At the r²SCAN+U level, Cu$_{4}$NaF$_{8}$ (#12) shows a volume of 14 Å3/atom.